a-Ge0.4Te0.31S0.29 was studied in r2SCAN with HSE06's shift (remark: a learned potential made the glass), where its refractive index at 1550 nm equals 3.562.

a-As0.39Te0.13Se0.48 was studied in r2SCAN with HSE06's shift (remark: a learned potential made the glass), where its refractive index at 1550 nm equals 3.136.

amorphous Sb29Ge18S31Te22 was studied in r2SCAN with HSE06's shift (remark: a learned potential made the glass), where its refractive index at 1550 nm equals 3.911.

Within r2SCAN with HSE06's shift, amorphous Sb48Se52 (remark: a learned potential made the glass) is found to have a refractive index at 1550 nm of 3.684.

Within r2SCAN with HSE06's shift, a-Ge0.13Sb0.5Te0.2Se0.17 (remark: a learned potential made the glass) is found to have a refractive index at 1550 nm of 5.355.

a-Ge0.1Si0.19Te0.17Se0.54 was studied in r2SCAN with HSE06's shift (remark: a learned potential made the glass), where its refractive index at 1550 nm equals 2.477.

a-Si0.16Se0.84 was studied in r2SCAN with HSE06's shift (remark: a learned potential made the glass), where its refractive index at 1550 nm equals 2.346.

Within r2SCAN with HSE06's shift, a-Ge0.1As0.1Te0.58Se0.22 (remark: a learned potential made the glass) is found to have a refractive index at 1550 nm of 3.848.

amorphous Ge28Si10Se62 was studied in r2SCAN with HSE06's shift (remark: a learned potential made the glass), where its refractive index at 1550 nm equals 2.570.

a-Sn0.11Te0.89 was studied in r2SCAN with HSE06's shift (remark: a learned potential made the glass), where its refractive index at 1550 nm equals 5.413.

a-Ga0.29Se0.55S0.16 was studied in r2SCAN with HSE06's shift (remark: a learned potential made the glass), where its refractive index at 1550 nm equals 2.575.

Within r2SCAN with HSE06's shift, amorphous Ge34Te45S21 (remark: a learned potential made the glass) is found to have a refractive index at 1550 nm of 3.766.

Within r2SCAN with HSE06's shift, a-Ge0.28As0.29Se0.43 (remark: a learned potential made the glass) is found to have a refractive index at 1550 nm of 3.090.

Within r2SCAN with HSE06's shift, a-Ge0.41S0.59 (remark: a learned potential made the glass) is found to have a refractive index at 1550 nm of 2.498.

a-Sn0.08Sb0.34Se0.58 was studied in r2SCAN with HSE06's shift (remark: a learned potential made the glass), where its refractive index at 1550 nm equals 3.450.

Within r2SCAN with HSE06's shift, a-Ga0.13Sb0.47Te0.4 (remark: a learned potential made the glass) is found to have a refractive index at 1550 nm of 5.073.